Simulation summary

Formula, Method, Minimum interfacial distance [Å], Interface dipole Δ [eV]
NiAl(110)/CuGaO2(01-12), r2SCAN+rVV10, 1.89, 0.58